| Formula | Method | Remark | Refractive index n at λ = 1550 nm |
|---|---|---|---|
| amorphous Te-As-Ge (39 at.% As and 6 at.% Ge, balance Te) | r2SCAN with HSE06's shift | a learned potential made the glass | 4.322 |
| amorphous Ge-Te-Se (35 at.% Te and 15 at.% Se, balance Ge) | r2SCAN with HSE06's shift | a learned potential made the glass | 4.355 |
| amorphous Te-Sb (42 at.% Sb, balance Te) | r2SCAN with HSE06's shift | a learned potential made the glass | 4.923 |
| amorphous Te-As-Ga (30 at.% As and 5 at.% Ga, balance Te) | r2SCAN with HSE06's shift | a learned potential made the glass | 4.496 |
| amorphous As-Se-S-Ge (30 at.% Se, 17 at.% S and 16 at.% Ge, balance As) | r2SCAN with HSE06's shift | a learned potential made the glass | 2.733 |
| amorphous Ge20Te80 | r2SCAN with HSE06's shift | a learned potential made the glass | 4.478 |
| amorphous Sb5Se72Te23 | r2SCAN with HSE06's shift | a learned potential made the glass | 3.922 |